r2SCAN predicts that omega-RuCu2Al7 has a total magnetic moment per atom of 0.00 μB per atom.